Simulation summary

## ZrO<sub>2</sub> (#29)
rigid-ion Morse (force field) results
volume of the conventional unit cell (Z = 4): 137.0 Å³
volume per atom: 11.41 Å³

## Sr2Ca3V3O13 (P-1)
r²SCAN+rVV10 results
volume of the conventional unit cell: 580.0 Å³
number of atoms in the cell: 42

## AgSr<sub>5</sub> (#123)
DFT-r2SCAN results
volume of the conventional unit cell: 279.1 Å³
number of formula units Z: 1

## InBiO<sub>3</sub> (#62)
PET-OMAD-S+D3(BJ) (machine-learned potential) results
volume of the conventional unit cell: 267.6 Å³
number of atoms in the cell: 20
volume per atom: 13.38 Å³

## AlTi<sub>3</sub>N (#221)
DFT-r2SCAN results
volume of the conventional unit cell (5 atoms): 69.50 Å³

## Cr<sub>2</sub>LuSi<sub>2</sub> (#139)
DFT-PBEsol results
volume of the conventional unit cell: 151.4 Å³
number of atoms in the cell: 10

## CsScNb2O7 (P4/mmm)
DFT-PBEsol results
volume of the conventional unit cell (11 atoms): 162.4 Å³
volume per atom: 14.76 Å³

## La<sub>6</sub>AsSe<sub>3</sub>S<sub>2</sub> (#12)
r²SCAN+rVV10 results
volume of the conventional unit cell: 656.9 Å³
number of atoms in the cell: 24
volume per atom: 27.37 Å³

## InB6P7 (Imm2)
DFT-HSE06 results
volume of the conventional unit cell (Z = 2): 366.8 Å³
volume per atom: 13.10 Å³

## CaP<sub>2</sub>F<sub>12</sub> (#115)
r²SCAN+rVV10 results
volume of the conventional unit cell: 190.3 Å³
number of atoms in the cell: 15

## TaGe2 (P6222)
SevenNet-0 (machine-learned potential) results
volume of the conventional unit cell (Z = 3): 147.7 Å³

## CaMgSe2 (C2/m)
MACE-MPA-0 (machine-learned potential) results
volume of the conventional unit cell (Z = 4): 455.7 Å³